Q: What does r2SCAN give for AcBrF₂ (Cmcm)?
A: The principal EFG component V_zz at the Ac site is 36.9 ×10²¹ V/m², the EFG asymmetry parameter η at the Ac site is 0.19, the principal EFG component V_zz at the Br site is 10.1 ×10²¹ V/m², the EFG asymmetry parameter η at the Br site is 0.95, the magnitude of C_Q(Br) is 75.3 MHz and the highest zero-field quadrupole resonance frequency of the Br nuclei is 42.9 MHz.

Task: estimate the r2SCAN result for ScTa₂Fe₃ intermetallic (P4/mmm).
Answer: principal EFG component V_zz at the Sc site -2.38 ×10²¹ V/m², EFG asymmetry parameter η at the Sc site 0.28, magnitude of C_Q(Sc) 12.7 MHz, highest zero-field quadrupole resonance frequency of the Sc nuclei 2.70 MHz, principal EFG component V_zz at the Ta site -5.71 ×10²¹ V/m² and EFG asymmetry parameter η at the Ta site 0.16

Q: What does r2SCAN+rVV10 give for the calcium scandium bismuth sulfide Ca₂Sc₂Bi₂S (I4/mmm)?
A: The principal EFG component V_zz at the S site is 3.00 ×10²¹ V/m², the EFG asymmetry parameter η at the S site is 0.00, the magnitude of C_Q(S) is 5.04 MHz and the highest zero-field quadrupole resonance frequency of the S nuclei is 2.52 MHz.

Task: estimate the r2SCAN result for Ta₂WRh intermetallic (P4/mmm).
Answer: principal EFG component V_zz at the Ta site -12.1 ×10²¹ V/m², EFG asymmetry parameter η at the Ta site 0.86, magnitude of C_Q(Ta) 931 MHz, highest zero-field quadrupole resonance frequency of the Ta nuclei 184 MHz, principal EFG component V_zz at the W site -19.9 ×10²¹ V/m² and EFG asymmetry parameter η at the W site 0.00

Task: estimate the r2SCAN result for the rubidium sodium palladium fluoride RbNaPdF₆ (P312).
Answer: principal EFG component V_zz at the Rb site -3.73 ×10²¹ V/m², EFG asymmetry parameter η at the Rb site 0.00, magnitude of C_Q(Rb) 12.1 MHz, highest zero-field quadrupole resonance frequency of the Rb nuclei 6.03 MHz, principal EFG component V_zz at the Na site 0.83 ×10²¹ V/m² and EFG asymmetry parameter η at the Na site 0.00

Task: estimate the r2SCAN+U result for the protactinium zirconium molybdenum oxide PaZrMoO₆ (P3̄1c).
Answer: principal EFG component V_zz at the Zr site 9.20 ×10²¹ V/m², EFG asymmetry parameter η at the Zr site 0.00, magnitude of C_Q(Zr) 39.2 MHz, highest zero-field quadrupole resonance frequency of the Zr nuclei 11.7 MHz, principal EFG component V_zz at the Mo site 1.93 ×10²¹ V/m² and EFG asymmetry parameter η at the Mo site 0.00

Task: estimate the r2SCAN result for CuYBaSeS₂ (Cmcm).
Answer: principal EFG component V_zz at the S site 4.18 ×10²¹ V/m², EFG asymmetry parameter η at the S site 0.18, magnitude of C_Q(S) 7.01 MHz and highest zero-field quadrupole resonance frequency of the S nuclei 3.52 MHz

Q: What does r2SCAN give for the nickel platinum antimonide NiPt₅Sb (P4/mmm)?
A: The principal EFG component V_zz at the Sb site is -7.10 ×10²¹ V/m² and the EFG asymmetry parameter η at the Sb site is 0.05.

Q: What does r2SCAN+U give for the cesium copper fluoride CsCu₂F₅ (P2₁/c)?
A: The principal EFG component V_zz at the Cs site is 5.12 ×10²¹ V/m², the EFG asymmetry parameter η at the Cs site is 0.63, the magnitude of C_Q(Cs) is 0.424 MHz and the highest zero-field quadrupole resonance frequency of the Cs nuclei is 0.087 MHz.

Task: estimate the r2SCAN result for the yttrium nickel germanide YNiGe₃ (I4mm).
Answer: principal EFG component V_zz at the Y site -0.79 ×10²¹ V/m², EFG asymmetry parameter η at the Y site 0.00, principal EFG component V_zz at the Ni site -1.59 ×10²¹ V/m², EFG asymmetry parameter η at the Ni site 0.00, magnitude of C_Q(Ni) 6.22 MHz and highest zero-field quadrupole resonance frequency of the Ni nuclei 3.11 MHz

Q: What does r2SCAN give for MoAs₂S (C2/m)?
A: The principal EFG component V_zz at the Mo site is 2.81 ×10²¹ V/m², the EFG asymmetry parameter η at the Mo site is 0.95, the magnitude of C_Q(Mo) is 1.49 MHz, the highest zero-field quadrupole resonance frequency of the Mo nuclei is 0.398 MHz, the principal EFG component V_zz at the S site is -4.37 ×10²¹ V/m² and the EFG asymmetry parameter η at the S site is 0.11.

Q: What does r2SCAN give for La2Zn4Al3Si (P-4m2)?
A: The principal EFG component V_zz at the La site is 4.53 ×10²¹ V/m², the EFG asymmetry parameter η at the La site is 0.71, the magnitude of C_Q(La) is 22.5 MHz, the highest zero-field quadrupole resonance frequency of the La nuclei is 4.57 MHz, the principal EFG component V_zz at the Si site is -3.45 ×10²¹ V/m² and the EFG asymmetry parameter η at the Si site is 0.00.

Q: What does r2SCAN give for SrCuAu2 (R-3m)?
A: The principal EFG component V_zz at the Sr site is -4.22 ×10²¹ V/m², the EFG asymmetry parameter η at the Sr site is 0.00, the magnitude of C_Q(Sr) is 31.1 MHz, the highest zero-field quadrupole resonance frequency of the Sr nuclei is 5.19 MHz, the principal EFG component V_zz at the Cu site is 3.48 ×10²¹ V/m² and the EFG asymmetry parameter η at the Cu site is 0.00.

Task: estimate the r2SCAN+rVV10 result for tin ditelluride (SnTe₂) (Pbca).
Answer: principal EFG component V_zz at the Sn site 0.34 ×10²¹ V/m², EFG asymmetry parameter η at the Sn site 0.40, principal EFG component V_zz at the Te site 59.9 ×10²¹ V/m² and EFG asymmetry parameter η at the Te site 0.02

Q: What does r2SCAN give for CaNi5P3 (Cmcm)?
A: The principal EFG component V_zz at the Ca site is 0.21 ×10²¹ V/m², the EFG asymmetry parameter η at the Ca site is 0.16, the magnitude of C_Q(Ca) is 0.204 MHz and the highest zero-field quadrupole resonance frequency of the Ca nuclei is 0.044 MHz.

Task: estimate the r2SCAN+U result for VLiHP₃O₁₀ (P2/c).
Answer: principal EFG component V_zz at the Li site -0.158 ×10²¹ V/m², EFG asymmetry parameter η at the Li site 0.85, magnitude of C_Q(Li) 0.153 MHz, highest zero-field quadrupole resonance frequency of the Li nuclei 0.085 MHz, principal EFG component V_zz at the V site -7.24 ×10²¹ V/m² and EFG asymmetry parameter η at the V site 0.16